When a chemically disordered alloy of Cu0.875Ag0.125GaSe2 (I-42d, #122) is calculated with HSE06, the computed band gap with spin-orbit coupling is 1.30 eV and the computed gap bowing is 0.30 eV.
We ran r2SCAN+rVV10 on Sr4Sb2N (I4/mmm) and found that its computed band gap with spin-orbit coupling is 0.00 eV.
We ran r2SCAN on CaAuAs (P6_3/mmc, #194) and found that its computed band gap with spin-orbit coupling is 0.00 eV.
When La2Pt5Ga3 (Ibam) is calculated with r2SCAN, the computed band gap with spin-orbit coupling is 0.00 eV.
In the lab, TlMo3Se3 (P63/m) shows a band gap of 0 eV (Fe3Te3Tl type, a metal, no gap). We ran HSE06 on TlMo3Se3 (P63/m) and found that its computed band gap with spin-orbit coupling is 0.00 eV.
When a chemically disordered alloy of Ba0.875Sr0.125Cu2O2 (I4_1/amd, #141) is calculated with HSE06, the computed band gap with spin-orbit coupling is 2.61 eV and the computed gap bowing is 0.14 eV.
We ran HSE06 on K3AgTe4 (Immm, #71) and found that its computed band gap with spin-orbit coupling is 0.00 eV.
When Ca4Pt3Bi8 (P-4m2, #115) is calculated with r2SCAN+rVV10, the computed band gap with spin-orbit coupling is 0.00 eV.
We ran r2SCAN on Ta2IrGa3 (P6_3/mmc, #194) and found that its computed band gap with spin-orbit coupling is 0.00 eV.
When Hg2Cr2TaS6 (C2/m) is calculated with r2SCAN+rVV10, the computed band gap with spin-orbit coupling is 0.00 eV.
When a random alloy of Ta0.5Sb1.5O5 (C2/c) is calculated with HSE06, the computed band gap with spin-orbit coupling is 3.03 eV, the computed least direct gap is 3.08 eV, the computed gap bowing is -0.02 eV and the bowing with spin-orbit coupling is -0.07 eV.
We ran HSE06 on HgSn3SbAs (P21/m) and found that its computed band gap with spin-orbit coupling is 0.00 eV.
We ran r2SCAN on Ni2IrZnB (P4/mmm) and found that its computed band gap with spin-orbit coupling is 0.00 eV.
We ran r2SCAN+rVV10 on Ba4AuS3 (Pmmm, #47) and found that its computed band gap with spin-orbit coupling is 0.00 eV.
When YIr2Zn4 (P4_2/mnm, #136) is calculated with r2SCAN, the computed band gap with spin-orbit coupling is 0.00 eV.
When NbPd7Pt4 (P-1, #2) is calculated with r2SCAN, the computed band gap with spin-orbit coupling is 0.00 eV.